DFT results

Task: estimate the DFT (r2SCAN) result for In₂Ga₇Sn in Cmmm.
Answer: unscreened free-carrier plasma energy ħω_p 7.06 eV, smallest principal value of unscreened ħω_p 5.92 eV, lowest plasmon energy ħω_pl 12.76 eV, plasmonic quality factor −ε_1/ε_2 at 633 nm 1.3, solar-weighted absorptance of an optically thick sample 16 % and visible transmittance T_vis at a film thickness of 10 nm 11 %

Task: estimate the DFT (r2SCAN) result for La₃Ni₆Ga₂ in Im3̄m.
Answer: unscreened free-carrier plasma energy ħω_p 1.84 eV, lowest plasmon energy ħω_pl 12.96 eV, plasmonic quality factor −ε_1/ε_2 at 633 nm 0.46, solar-weighted absorptance of an optically thick sample 38 %, visible transmittance T_vis at a film thickness of 10 nm 23 % and average interband ε₂ between 800 and 2500 nm 48

Task: estimate the r2SCAN+rVV10 result for BaTe3 in Pmma.
Answer: unscreened free-carrier plasma energy ħω_p 1.83 eV, smallest principal value of unscreened ħω_p 0.19 eV, lowest plasmon energy ħω_pl 12.82 eV, plasmonic quality factor −ε_1/ε_2 at 633 nm 0.08, solar-weighted absorptance of an optically thick sample 54 % and visible transmittance T_vis at a film thickness of 10 nm 50 %

Q: What does DFT (r2SCAN) give for Nb₂VRu₃ in Pmma?
A: The unscreened free-carrier plasma energy ħω_p is 4.20 eV, the smallest principal value of unscreened ħω_p is 2.12 eV, the lowest plasmon energy ħω_pl is 10.71 eV, the solar-weighted absorptance of an optically thick sample is 37 %, the visible transmittance T_vis at a film thickness of 10 nm is 10 % and the hyperbolic bandwidth is 0.00 eV.

Q: What does DFT (r2SCAN) give for Hf₂CuGa₃ in Cm?
A: The unscreened free-carrier plasma energy ħω_p is 3.70 eV, the smallest principal value of unscreened ħω_p is 3.06 eV, the lowest plasmon energy ħω_pl is 16.35 eV, the solar-weighted absorptance of an optically thick sample is 47 %, the visible transmittance T_vis at a film thickness of 10 nm is 25 % and the hyperbolic bandwidth is 0.00 eV.

Q: What does DFT (r2SCAN) give for Sc₃Pd₃Zn₂ in P6₃/mcm?
A: The unscreened free-carrier plasma energy ħω_p is 3.35 eV, the smallest principal value of unscreened ħω_p is 3.12 eV, the lowest plasmon energy ħω_pl is 11.91 eV, the plasmonic quality factor −ε_1/ε_2 at 633 nm is 0.67, the solar-weighted absorptance of an optically thick sample is 36 % and the visible transmittance T_vis at a film thickness of 10 nm is 36 %.

Task: estimate the DFT (r2SCAN) result for K2NiF4-type Ba₂RuO₄ in I4/mmm.
Answer: unscreened free-carrier plasma energy ħω_p 2.43 eV, smallest principal value of unscreened ħω_p 0.54 eV, lowest plasmon energy ħω_pl 1.25 eV, optical transparency window width ΔE above the plasmon 0.83 eV, solar-weighted absorptance of an optically thick sample 74 % and visible transmittance T_vis at a film thickness of 10 nm 78 %

Q: What does DFT (r2SCAN) give for Ni₃InSnSe₂ in R3̄m?
A: The unscreened free-carrier plasma energy ħω_p is 3.72 eV, the smallest principal value of unscreened ħω_p is 2.57 eV, the lowest plasmon energy ħω_pl is 15.57 eV, the solar-weighted absorptance of an optically thick sample is 49 %, the visible transmittance T_vis at a film thickness of 10 nm is 31 % and the hyperbolic bandwidth is 0.00 eV.

Task: estimate the DFT (r2SCAN) result for YAg₆Al₂ in P4/mmm.
Answer: unscreened free-carrier plasma energy ħω_p 5.45 eV, smallest principal value of unscreened ħω_p 5.33 eV, lowest plasmon energy ħω_pl 8.34 eV, plasmonic quality factor −ε_1/ε_2 at 633 nm 1.3, solar-weighted absorptance of an optically thick sample 26 % and visible transmittance T_vis at a film thickness of 10 nm 40 %

Q: What does DFT (r2SCAN) give for Y₄InSi₃ in Pmm2?
A: The unscreened free-carrier plasma energy ħω_p is 3.43 eV, the smallest principal value of unscreened ħω_p is 1.89 eV, the lowest plasmon energy ħω_pl is 14.08 eV, the solar-weighted absorptance of an optically thick sample is 53 %, the visible transmittance T_vis at a film thickness of 10 nm is 32 % and the hyperbolic bandwidth is 0.00 eV.

Q: What does DFT (r2SCAN) give for SrCaSbF2 in I4mm?
A: The unscreened free-carrier plasma energy ħω_p is 4.50 eV, the smallest principal value of unscreened ħω_p is 0.07 eV, the lowest plasmon energy ħω_pl is 2.60 eV, the optical transparency window width ΔE above the plasmon is 1.00 eV, the plasmonic quality factor −ε_1/ε_2 at 633 nm is 2.6 and the solar-weighted absorptance of an optically thick sample is 43 %.

Task: estimate the DFT (r2SCAN) result for ZrTaAl₄ in F4̄3m.
Answer: unscreened free-carrier plasma energy ħω_p 4.23 eV, lowest plasmon energy ħω_pl 17.38 eV, solar-weighted absorptance of an optically thick sample 44 %, visible transmittance T_vis at a film thickness of 10 nm 19 % and average interband ε₂ between 800 and 2500 nm 33

Q: What does DFT (r2SCAN) give for LaYRhGe in Amm2?
A: The unscreened free-carrier plasma energy ħω_p is 2.82 eV, the smallest principal value of unscreened ħω_p is 2.32 eV, the lowest plasmon energy ħω_pl is 12.36 eV, the solar-weighted absorptance of an optically thick sample is 51 %, the visible transmittance T_vis at a film thickness of 10 nm is 27 % and the hyperbolic bandwidth is 0.00 eV.

Task: estimate the r2SCAN+rVV10 result for TlMo₃Se₃ in P6₃/m.
Answer: unscreened free-carrier plasma energy ħω_p 1.75 eV, smallest principal value of unscreened ħω_p 0.14 eV, lowest plasmon energy ħω_pl 0.72 eV, interband transition threshold 1.80 eV, optical transparency window width ΔE above the plasmon 1.07 eV and solar-weighted absorptance of an optically thick sample 60 %

Task: estimate the DFT (r2SCAN) result for TbNiSi2 in Cmcm.
Answer: unscreened free-carrier plasma energy ħω_p 4.82 eV, smallest principal value of unscreened ħω_p 3.91 eV, lowest plasmon energy ħω_pl 17.10 eV, solar-weighted absorptance of an optically thick sample 46 %, visible transmittance T_vis at a film thickness of 10 nm 27 % and hyperbolic bandwidth 0.00 eV

Q: What does DFT (r2SCAN) give for Ba₂CaZn₃Ge₄ in P4̄m2?
A: The unscreened free-carrier plasma energy ħω_p is 3.72 eV, the smallest principal value of unscreened ħω_p is 1.04 eV, the lowest plasmon energy ħω_pl is 11.98 eV, the solar-weighted absorptance of an optically thick sample is 47 %, the visible transmittance T_vis at a film thickness of 10 nm is 28 % and the hyperbolic bandwidth is 0.22 eV.

Q: What does DFT (r2SCAN) give for Sc₂CrRu₃ in P6₃/mmc?
A: The unscreened free-carrier plasma energy ħω_p is 3.06 eV, the smallest principal value of unscreened ħω_p is 2.69 eV, the lowest plasmon energy ħω_pl is 10.04 eV, the plasmonic quality factor −ε_1/ε_2 at 633 nm is 0.25, the solar-weighted absorptance of an optically thick sample is 34 % and the visible transmittance T_vis at a film thickness of 10 nm is 16 %.

Q: What does DFT (r2SCAN) give for NbNiAu in C2/m?
A: The unscreened free-carrier plasma energy ħω_p is 4.70 eV, the smallest principal value of unscreened ħω_p is 3.30 eV, the lowest plasmon energy ħω_pl is 12.38 eV, the solar-weighted absorptance of an optically thick sample is 41 %, the visible transmittance T_vis at a film thickness of 10 nm is 17 % and the hyperbolic bandwidth is 0.00 eV.

Q: What does DFT (r2SCAN) give for TmRhAl in Pnma?
A: The unscreened free-carrier plasma energy ħω_p is 3.81 eV, the smallest principal value of unscreened ħω_p is 2.19 eV, the lowest plasmon energy ħω_pl is 15.26 eV, the plasmonic quality factor −ε_1/ε_2 at 633 nm is 0.17, the solar-weighted absorptance of an optically thick sample is 40 % and the visible transmittance T_vis at a film thickness of 10 nm is 26 %.

Q: What does DFT (r2SCAN) give for ScZr2Sn in P4/mmm?
A: The unscreened free-carrier plasma energy ħω_p is 3.41 eV, the smallest principal value of unscreened ħω_p is 3.31 eV, the lowest plasmon energy ħω_pl is 15.50 eV, the plasmonic quality factor −ε_1/ε_2 at 633 nm is 0.25, the solar-weighted absorptance of an optically thick sample is 39 % and the visible transmittance T_vis at a film thickness of 10 nm is 30 %.

Q: What does r2SCAN+rVV10 give for In₃Te₂Se₂ in C2/m?
A: The unscreened free-carrier plasma energy ħω_p is 3.47 eV, the smallest principal value of unscreened ħω_p is 2.53 eV, the lowest plasmon energy ħω_pl is 14.99 eV, the interband transition threshold is 0.39 eV, the solar-weighted absorptance of an optically thick sample is 61 % and the visible transmittance T_vis at a film thickness of 10 nm is 47 %.

Q: What does DFT (r2SCAN) give for Mg₆AuBi₂ in P6̄2m?
A: The unscreened free-carrier plasma energy ħω_p is 3.20 eV, the smallest principal value of unscreened ħω_p is 2.10 eV, the lowest plasmon energy ħω_pl is 12.35 eV, the solar-weighted absorptance of an optically thick sample is 44 %, the visible transmittance T_vis at a film thickness of 10 nm is 14 % and the hyperbolic bandwidth is 0.19 eV.

Q: What does DFT (r2SCAN) give for Yb2Tl in Pnma?
A: The unscreened free-carrier plasma energy ħω_p is 1.58 eV, the smallest principal value of unscreened ħω_p is 1.32 eV, the lowest plasmon energy ħω_pl is 11.08 eV, the plasmonic quality factor −ε_1/ε_2 at 633 nm is 0.14, the solar-weighted absorptance of an optically thick sample is 44 % and the visible transmittance T_vis at a film thickness of 10 nm is 26 %.

Task: estimate the DFT (r2SCAN) result for La₂Ni₃Si₂ in C2/m.
Answer: unscreened free-carrier plasma energy ħω_p 3.76 eV, smallest principal value of unscreened ħω_p 2.77 eV, lowest plasmon energy ħω_pl 14.23 eV, plasmonic quality factor −ε_1/ε_2 at 633 nm 0.08, solar-weighted absorptance of an optically thick sample 42 % and visible transmittance T_vis at a film thickness of 10 nm 25 %

Q: What does DFT (r2SCAN) give for TiNi4Pt in P6/mmm?
A: The unscreened free-carrier plasma energy ħω_p is 2.59 eV, the smallest principal value of unscreened ħω_p is 2.26 eV, the lowest plasmon energy ħω_pl is 12.78 eV, the solar-weighted absorptance of an optically thick sample is 35 %, the visible transmittance T_vis at a film thickness of 10 nm is 11 % and the hyperbolic bandwidth is 0.00 eV.

Task: estimate the DFT (r2SCAN) result for SrMgAu2Ge in Imm2.
Answer: unscreened free-carrier plasma energy ħω_p 5.15 eV, smallest principal value of unscreened ħω_p 3.57 eV, lowest plasmon energy ħω_pl 12.20 eV, plasmonic quality factor −ε_1/ε_2 at 633 nm 0.28 and solar-weighted absorptance of an optically thick sample 41 %

Q: What does DFT (r2SCAN) give for Ca₃Pd₆In₂ in Im3̄m?
A: The unscreened free-carrier plasma energy ħω_p is 3.35 eV, the lowest plasmon energy ħω_pl is 6.35 eV, the plasmonic quality factor −ε_1/ε_2 at 633 nm is 0.31, the solar-weighted absorptance of an optically thick sample is 41 %, the visible transmittance T_vis at a film thickness of 10 nm is 33 % and the average interband ε₂ between 800 and 2500 nm is 30.

Task: estimate the DFT (r2SCAN) result for MgMo₂Si₂ in P4/mbm.
Answer: unscreened free-carrier plasma energy ħω_p 1.61 eV, smallest principal value of unscreened ħω_p 1.17 eV, lowest plasmon energy ħω_pl 20.72 eV, solar-weighted absorptance of an optically thick sample 52 %, visible transmittance T_vis at a film thickness of 10 nm 20 % and hyperbolic bandwidth 0.00 eV

Task: estimate the DFT (r2SCAN) result for Sr₂Al₂Si in C2/m.
Answer: unscreened free-carrier plasma energy ħω_p 2.56 eV, smallest principal value of unscreened ħω_p 1.06 eV, lowest plasmon energy ħω_pl 11.88 eV, solar-weighted absorptance of an optically thick sample 53 %, visible transmittance T_vis at a film thickness of 10 nm 31 % and hyperbolic bandwidth 0.31 eV

Task: estimate the DFT (r2SCAN) result for MgZr3N in C2/m.
Answer: unscreened free-carrier plasma energy ħω_p 2.11 eV, smallest principal value of unscreened ħω_p 1.78 eV, lowest plasmon energy ħω_pl 14.19 eV, solar-weighted absorptance of an optically thick sample 45 %, visible transmittance T_vis at a film thickness of 10 nm 24 % and hyperbolic bandwidth 0.00 eV

Task: estimate the DFT (r2SCAN) result for Sc₅Ni₂Te in I4/mcm.
Answer: unscreened free-carrier plasma energy ħω_p 1.60 eV, smallest principal value of unscreened ħω_p 1.41 eV, lowest plasmon energy ħω_pl 14.77 eV, plasmonic quality factor −ε_1/ε_2 at 633 nm 0.04, solar-weighted absorptance of an optically thick sample 46 % and visible transmittance T_vis at a film thickness of 10 nm 33 %

Task: estimate the DFT (r2SCAN) result for FeCu5Ga2 in P4/mmm.
Answer: unscreened free-carrier plasma energy ħω_p 6.93 eV, smallest principal value of unscreened ħω_p 6.41 eV, lowest plasmon energy ħω_pl 15.32 eV, plasmonic quality factor −ε_1/ε_2 at 633 nm 0.68, solar-weighted absorptance of an optically thick sample 30 % and visible transmittance T_vis at a film thickness of 10 nm 25 %